First-principles data

When P4/nmm SnO (001)/P2<sub>1</sub>/c La<sub>2</sub>Si<sub>2</sub>O<sub>7</sub> (011) is calculated with r²SCAN+rVV10 with HSE06 band edges, the valence offset (film less substrate) is 1.82 eV and the conduction offset (film less substrate) is -4.89 eV. When Fm-3m CaO(100) on Fd-3m Si(111), fit 3 is calculated with r²SCAN+rVV10 with HSE06 band edges, the valence offset (film less substrate) is -3.71 eV and the conduction offset (film less substrate) is 0.486 eV. We ran r²SCAN+rVV10 with HSE06 band edges on Fd-3m Ge (111)/P6<sub>3</sub>/mmc InSe (0001) and found that its valence offset (film less substrate) is 0.85 eV and its conduction offset (film less substrate) is 0.39 eV. When I4/mcm CsN<sub>3</sub> (112)/I4/mmm PbF<sub>4</sub> (001) is calculated with r²SCAN+rVV10 with HSE06 band edges, the valence offset (film less substrate) is 3.21 eV and the conduction offset (film less substrate) is 4.86 eV. We ran r²SCAN+rVV10 with HSE06 band edges on I-42d ZnGeAs<sub>2</sub> (110)/I-42d ZnGeP<sub>2</sub> (110) (remark: not checked against measurements) and found that its valence offset (film less substrate) is 0.51 eV and its conduction offset (film less substrate) is -0.34 eV. When P4/nmm BaHCl(001) on Pnma LaBO3(101) is calculated with r²SCAN+rVV10 with HSE06 band edges, the valence offset (film less substrate) is 1.25 eV and the conduction offset (film less substrate) is -1.05 eV. We ran r²SCAN+rVV10 with HSE06 band edges on Fm-3m PbSe(111) on C2/c SrGeO3(10-1) and found that its valence offset (film less substrate) is 3.76 eV. We ran r²SCAN+rVV10 with HSE06 band edges on Fm-3m K2SnCl6(110) on F-43m TiPtGe(110) and found that its valence offset (film less substrate) is -3.08 eV and its conduction offset (film less substrate) is -0.887 eV. When Fm-3m CaS (100)/P2<sub>1</sub>/c Ca<sub>3</sub>WO<sub>6</sub> (001) is calculated with r²SCAN+rVV10 with HSE06 band edges, the valence offset (film less substrate) is 2.04 eV and the conduction offset (film less substrate) is 0.814 eV. We ran r²SCAN+rVV10 with HSE06 band edges on Fm-3m SrF<sub>2</sub> (110)/Pm-3m SrTiO<sub>3</sub> (110) and found that its valence offset (film less substrate) is -3.26 eV and its conduction offset (film less substrate) is 2.48 eV. We ran hybrid DFT (HSE06) on I-42d ZnSnAs2(100) on F-43m CdS(100), fit 2 (remark: not checked against measurements) and found that its valence offset (film less substrate) is 1.19 eV and its conduction offset (film less substrate) is -0.26 eV. We ran r²SCAN+rVV10 with HSE06 band edges on C2/c Bi2Se3O10(110) on Fm-3m ThO2(111) and found that its valence offset (film less substrate) is -0.37 eV. We ran r²SCAN+rVV10 with HSE06 band edges on Fm-3m KI (100)/Immm CsS (101) and found that its valence offset (film less substrate) is -1.03 eV and its conduction offset (film less substrate) is 0.982 eV. When P2<sub>1</sub>/m PbTi<sub>3</sub>O<sub>7</sub> (001)/R-3m Bi<sub>2</sub>GeTe<sub>4</sub> (0001) is calculated with r²SCAN+rVV10 with HSE06 band edges, the valence offset (film less substrate) is -1.78 eV and the conduction offset (film less substrate) is 1.16 eV. When F-43m CdS (110)/F-43m InP (110) is calculated with r²SCAN+rVV10 with dielectric-dependent hybrid r²SCAN band edges, the valence offset (film less substrate) is -1.11 eV. In experiments on the interface of InP with CdS, the valence band offset is 0.77 eV (in size, (100) face, crystalline CdS on InP(100), photoemission). We ran r²SCAN+rVV10 with HSE06 band edges on P-4m2 InGaP<sub>2</sub> (112) [zincblende (110)]/Pnma CaTiO<sub>3</sub> (010), lattice match 3 and found that its valence offset (film less substrate) is 3.05 eV and its conduction offset (film less substrate) is 0.906 eV. We ran r²SCAN+rVV10 with HSE06 band edges on P2<sub>1</sub>/c LaTaO<sub>4</sub> (100)/P-43m Cu<sub>3</sub>TaS<sub>4</sub> (110) and found that its valence offset (film less substrate) is -1.90 eV and its conduction offset (film less substrate) is 0.26 eV. We ran r²SCAN+rVV10 with HSE06 band edges on Pnma NdScO<sub>3</sub> (100)/P-4m2 AlGaAs<sub>2</sub> (112) [zincblende (110)] (remark: 4f levels left out) and found that its valence offset (film less substrate) is -2.96 eV and its conduction offset (film less substrate) is 1.41 eV. We ran r²SCAN+rVV10 with HSE06 band edges on R3m BaTiO<sub>3</sub> (11-20)/F-43m AlP (110) and found that its valence offset (film less substrate) is -3.17 eV and its conduction offset (film less substrate) is -1.77 eV. When Pnnm RuP2(101) on Pnnm FeAs2(101), fit 2 is calculated with r²SCAN+rVV10 with HSE06 band edges, the valence offset (film less substrate) is 0.109 eV and the conduction offset (film less substrate) is -0.169 eV. We ran r²SCAN+rVV10 with HSE06 band edges on Pnma PbBr<sub>2</sub> (101)/F-43m CdTe (110) and found that its valence offset (film less substrate) is -2.17 eV and its conduction offset (film less substrate) is 0.0499 eV. We ran r²SCAN+rVV10 with HSE06 band edges on P-4m2 InGaAs<sub>2</sub> (112) [zincblende (110)]/Ia-3 La<sub>2</sub>O<sub>3</sub> (110) and found that its valence offset (film less substrate) is 2.89 eV and its conduction offset (film less substrate) is -1.46 eV. When Fm-3m MgO(100) on Pm-3m PbTiO3(100) is calculated with r²SCAN+rVV10 with HSE06 band edges, the valence offset (film less substrate) is -1.04 eV and the conduction offset (film less substrate) is 2.94 eV. When R-3c LaAlO<sub>3</sub> (01-12)/Pm-3m SrTiO<sub>3</sub> (100), lattice match 3 is calculated with r²SCAN+rVV10 with HSE06 band edges (remark: this method missed its lab check), the valence offset (film less substrate) is 0.32 eV and the conduction offset (film less substrate) is 2.23 eV. Experiment gives the interface of SrTiO3 with LaAlO3 a valence band offset of 0.35 eV (SrTiO3's edge is the higher, LaAlO3 film grown by molecular beam epitaxy on SrTiO3, core-level photoemission).